Calculated properties

When ScNbIr2Sb2 (Pmn21) is calculated with r²SCAN, the highest polar longitudinal frequency is 275 cm-1.

We ran r2SCAN+U and HSE06 on 3R-silver ferrite and found that its highest polar longitudinal frequency is 651 cm-1.

We ran r2SCAN and r2SCAN+rVV10 on YBr3 (R-3) and found that its highest polar longitudinal frequency is 246 cm-1.

When Y2Te4O11 (C2/c) is calculated with r²SCAN, the highest polar longitudinal frequency is 817 cm-1.

We ran r²SCAN on alpha-germanium nitride and found that its highest polar longitudinal frequency is 909 cm-1.

We ran r²SCAN on La3Y13O24 (lanthanum yttrium oxide) (#1) and found that its highest polar longitudinal frequency is 605 cm-1.

We ran r2SCAN and r2SCAN+rVV10 on BaSrAuP (barium strontium gold phosphide) (#216) and found that its highest polar longitudinal frequency is 221 cm-1.

We ran r²SCAN on ferroelectric RDP (rubidium dihydrogen phosphate) and found that its highest polar longitudinal frequency is 2632 cm-1.

When K2P2S6 (Immm) is calculated with r2SCAN and r2SCAN+rVV10, the highest polar longitudinal frequency is 698 cm-1.

We ran r2SCAN and r2SCAN+rVV10 on TlGaTe2 (I4/mcm) and found that its highest polar longitudinal frequency is 209 cm-1.

When SbBO3 (Cc) is calculated with r2SCAN and r2SCAN+rVV10, the highest polar longitudinal frequency is 1414 cm-1.

We ran r2SCAN and r2SCAN+rVV10 on spinel Y2CdS4 (Fd-3m) and found that its highest polar longitudinal frequency is 345 cm-1.

When sulvanite Cu3NbS4 (P-43m) is calculated with r²SCAN, the highest polar longitudinal frequency is 442 cm-1.

We ran r²SCAN on YBiO3 (yttrium bismuth oxide) (#62) and found that its highest polar longitudinal frequency is 610 cm-1.

We ran r²SCAN on SrCaLaBiO6 (#7) and found that its highest polar longitudinal frequency is 618 cm-1.

We ran r²SCAN on monazite-type calcium sulfate and found that its highest polar longitudinal frequency is 1254 cm-1.